## Ag2Nb(S2)(P2S6) (Pnma)
optB88-vdW results
calculated E_g: 1.52 eV

## KNa2TlBrCl3 (Pm), -3% biaxial strain in the (001) plane
HSE06 hybrid DFT results
calculated E_g: 4.32 eV

## chalcopyrite lithium indium ditelluride
PBEsol0 results
calculated E_g: 2.77 eV
experimental value: band gap = 1.5 eV (tetragonal, direct)

## intermetallic LaPd3Au2 (P6/mmm)
HSE06 hybrid DFT results
calculated E_g: 0.00 eV